[DFT-HSE06] CsBr3 (R-3m): cell volume V (hexagonal axes, Z = 3) = 482.1 Å³, volume per atom = 40.17 Å³
[DFT-r2SCAN] chalcopyrite AgAlSe2 (I-42d): conventional cell volume = 393.9 Å³, number of atoms in the cell = 16
[DFT-r2SCAN] L12-ordered CoPt3: volume of the conventional unit cell = 58.00 Å³, number of formula units Z = 1
[PET-OMAD-S (machine-learned potential)] tetragonal K2CuAuI6 (I4/mmm): unit cell volume (Z = 2) = 738.6 Å³, volume per atom = 36.93 Å³
[DFT-PBEsol] rhombohedral Mg2SeTe (R-3m): unit cell volume (hexagonal axes) = 275.3 Å³, number of formula units Z = 3
[PET-OMAD-S (machine-learned potential)] orthorhombic MgHg4SeTe4 (Imm2): cell volume = 663.3 Å³, number of atoms in the cell = 20
[DFT-HSE06] tetragonal SrNbO3 (I4/mcm): unit-cell volume = 259.4 Å³, number of atoms in the cell = 20, volume per atom = 12.97 Å³
[DFT-r2SCAN] trigonal Ba4TiSn3Si12O36 (P312): volume of the conventional unit cell (56 atoms) = 773.4 Å³
[DFT-r2SCAN] tetragonal BaCuIn3 (I4mm): unit cell volume (10 atoms) = 264.1 Å³
[DFT-PBEsol] rock-salt TbTe (remark: doubtful: the cell may not be fully relaxed): conventional cell volume (Z = 4) = 232.4 Å³
[PET-MAD-S 1.6 (machine-learned potential)] monoclinic Cd4ZnHgSe5Te (Cm): unit-cell volume = 693.1 Å³, number of formula units Z = 2
[DFT-PBE] orthorhombic TmHo2Fe3Al8 (Immm): unit cell volume (28 atoms) = 492.0 Å³, volume per atom = 17.57 Å³